AMSET without the carriers' screening of phonons (r²SCAN's bands fitted to HSE06's, with spin-orbit coupling) predicts that MgCdSb2 in P212121 (temperature: 300, bands: hse06, carriers: electrons, doping: 19) has a S (AMSET, n_e = 10¹⁹ cm⁻³, T = 300 K) of -275 uV/K, a peak n-type thermoelectric power factor S²σ at 300 K from AMSET of 27.8 μW/(cm K²), an AMSET-calculated best-axis power factor (PF) at 300 K, maximized over electron concentration of 32.6 μW/(cm K²), a ratio of the maximum n-type power factor along the best axis to the worst-axis power factor at the same carrier concentration (AMSET, 300 K) of 1.7 and a peak n-type ZT at 300 K with an assumed lattice thermal conductivity of 0.58.
r²SCAN + spin-orbit coupling predicts that electrons in C5H5Cs in Pnma has a maximum S²σ/τ at 300 K of 9.3 ×10¹⁰ W/(m K² s), a maximum S²σ/τ at 600 K of 25 ×10¹⁰ W/(m K² s) and a maximum S²σ/τ at 900 K of 37 ×10¹⁰ W/(m K² s).
SevenNet-0 (machine-learned potential) predicts that NbAsS in Immm (+1.5% uniaxial strain along [001]) has a volume per atom of 17.8 A^3/atom.
HSE06 gives AgSn in Cmcm (remark: doubtful: it relaxed to a cell whose proportions differ from the given one's by over 8%) a volume per atom of 22.1 A^3/atom.
r²SCAN+U and HSE06 predicts that SrFe(CO₃)₂ in P1̄ has a total (electronic + ionic) dielectric constant of 10.1.
r²SCAN predicts that CsTlCu₂Br₃Cl in P1 has a volume per atom of 34.1 A^3/atom.
PBEsol gives LaPt₄Ni in P6/mmm an elastic tensor component C33 of 339.9 GPa, an elastic tensor component C44 of 81.97 GPa, an isotropic Poisson ratio (VRH) of 0.315, an isotropic aggregate V_P of 4.455 km/s, a polycrystalline shear wave velocity of 2.314 km/s and a θ_D from the mean sound velocity of 297.7 K.
r²SCAN predicts that Sc₅IrPt₄ in P4/mmm has a spectral width of the hyperbolic regime of 0.00 eV and a mean ε2 over 800–2500 nm (interband only, no Drude term) of 17.
r²SCAN+rVV10 gives Ag₂BiAlSe₄ in Pmn2₁ an Ag-site V_zz of 3.34 ×10²¹ V/m², a η_Q(Ag) of 0.96, a Bi-site V_zz of -9.49 ×10²¹ V/m², a η_Q(Bi) of 0.58, a magnitude of e²qQ/h at the Bi site of 96.9 MHz and a highest-frequency Bi NQR line of 15.7 MHz.
r²SCAN+rVV10 predicts that Ba3Sr2Au4Zn2 in P-3m1 has a computed E_gap with SO coupling of 0.00 eV.
r²SCAN predicts that LaScGeO5 in C2/c has a magnitude of e²qQ/h at the Sc site of 45.3 MHz, a highest-frequency Sc NQR line of 9.71 MHz, a Ge-site V_zz of 2.82 ×10²¹ V/m², a η_Q(Ge) of 0.18, a magnitude of e²qQ/h at the Ge site of 13.4 MHz and a highest-frequency Ge NQR line of 2.22 MHz.
r²SCAN + spin-orbit coupling gives Ba₂PbB₂S₆ in C2/m a r²SCAN bandgap including SOC of 1.44 eV.
r²SCAN gives VAuGa in P4/nmm an elastic constant C11 of 141 GPa, an elastic constant C12 of 92.6 GPa, an elastic constant C13 of 95.8 GPa, an elastic constant C33 of 198 GPa, an elastic constant C44 of 30.9 GPa and an elastic constant C66 of 69.7 GPa.
r²SCAN gives Pt₈Zn₂Ge in C2/m a plasma frequency ω_p of 3.64 eV, a v_F,rms of 3.66 ×10⁵ m/s, a product of electrical resistivity ρ and carrier mean free path λ of 15.3 ×10⁻¹⁶ Ω m², an ω_p,min of 3.42 eV, a Drude plasma energy (maximum over directions) of 3.83 eV and a ρ_0λ along the best axis of 13.1 ×10⁻¹⁶ Ω m².
r²SCAN+rVV10 shifted to the HSE06 gap gives CaCl₂·H₂O in Pnma a photon energy hν at the 1 per micron onset of direct absorption of 7.04 eV, a computed absorption onset relative to the band gap of 0.29 eV, a photon energy hν at the 10 per micron onset of direct absorption of 7.51 eV, an α_dir(589 nm) of 0.00 per μm and an ideal solar conversion efficiency of a 0.5 micron thick PV cell without phonon-assisted absorption of 0.0 %.
SevenNet-l3i5 (machine-learned potential) gives Heusler TiCo₂Ga (+1.5% biaxial strain in the (001) plane) (remark: without LO-TO splitting) a highest optical phonon frequency at Γ of 197 cm^-1.
r²SCAN predicts that orthorhombic ZnGeN2 in Pna21 has a temperature coefficient of the band gap at 300 K of -0.38 meV/K, a zero-point renormalization of the band gap of -243 meV, a band-gap renormalisation ΔE_g at T = 300 K of -301 meV, a band gap shift ΔE_g at 300 K relative to 0 K of -58 meV and an average ion-clamped dielectric constant of 5.50.
LDA predicts that ordered AlAs₀.₂₅Sb₀.₇₅ in Pmm2 has a ΔE_f of -0.22 eV/atom.
r²SCAN predicts that Na₃FeH₇ in P4₂/mnm has a m_h* (ab plane) of 38 m_0.
HSE06 + spin-orbit coupling predicts that positive charge carriers (holes) in SrAg₂Te₂ in P3̄m1 has a S at carrier concentration 1e+18 cm⁻³ and T = 600 K of 524 uV/K, a S at carrier concentration 1e+19 cm⁻³ and T = 600 K of 333 uV/K, a S at carrier concentration 1e+20 cm⁻³ and T = 600 K of 170 uV/K and a S at carrier concentration 1e+21 cm⁻³ and T = 600 K of 54 uV/K.
r²SCAN gives Nd₂Rh₂In in P4/mbm (remark: metallic, and in good metals electrons carry most of the heat) a Pugh's ratio B/G of 3.18, a longitudinal wave velocity of 3.86 km/s, a transverse wave speed c_T of 1.82 km/s, a mean sound velocity v_m of 2.05 km/s, a Debye temperature of 215 K and a minimum lattice thermal conductivity of 0.52 W m-1 K-1.
HSE06 predicts that Cu2SO3 in P21/c (+1.6% biaxial strain in the (010) plane, other dimensions held) has a computed min. direct gap of 3.465 eV and a median photon energy hν for optical transitions of 8.458 eV.
GW (G0W0 from r²SCAN) predicts that SnSbSeSF in C2/m (start: r²SCAN) has a computed band gap of 1.42 eV.
r²SCAN predicts that CsPuF₅ in C2/c has an E above hull of 75 meV per atom, an energy of cohesion of 4.80 eV/atom, a mass density of 4.20 g/cc and a ΔH_f (incl. SOC) of -3.633 eV/atom.
SevenNet-l3i5 (machine-learned potential) gives In₄GeBi₂S in I4̄2m a lowest zone-center optical phonon frequency (negative if imaginary) of 37.24 cm^-1.
r²SCAN shifted to the HSE06 gap gives Pm₃DyO₆ in R3̄ a refractive index extrapolated to infinite wavelength of 1.93, an electronic dielectric constant of 3.72, an index of refraction at 589 nm of 1.96, an optical birefringence (λ → ∞) of 0.001, a Δn at 589 nm of 0.001 and an Abbe number of 41.
r²SCAN+U predicts that NiVSbO₆ in P3̄1c has an E above hull of 144 meV per atom, a mass density of 5.67 g/cc and a ΔH_f (incl. SOC) of -1.715 eV/atom.
rev-vdW-DF2 predicts that Cs₂NaSbF₆ in Fm3̄m has a volume per atom of 18.9 A^3/atom.
HSE06 gives CuMnI₄ in I4̄ a computed E_g (one spin channel) of 4.09 eV.
r²SCAN gives ScTi2V in P4/mmm a volume-normalised absorption cross-section of a small spherical particle in water over 400–700 nm of 12 μm²/μm³ and a volume-normalised absorption cross-section of a small spherical particle in water over 700–1350 nm of 5.1 μm²/μm³.
r²SCAN+rVV10 shifted to the HSE06 gap predicts that Rb₃SmY₂Se₆ in C2/m has a n(589 nm, E ⊥ ab) of 2.30, a n (E ∥ b, λ = 589 nm) of 2.44 and a RI at 589 nm (along a) of 2.44.
HSE06 + spin-orbit coupling predicts that CB electrons in anhydrite (calcium sulfate) in Cmcm has a peak thermoelectric power factor per relaxation time at 600 K for a thermopower magnitude of 100 μV/K or more of 8.2 ×10¹⁰ W/(m K² s) and a peak thermoelectric power factor per relaxation time at 900 K for a thermopower magnitude of 100 μV/K or more of 16 ×10¹⁰ W/(m K² s).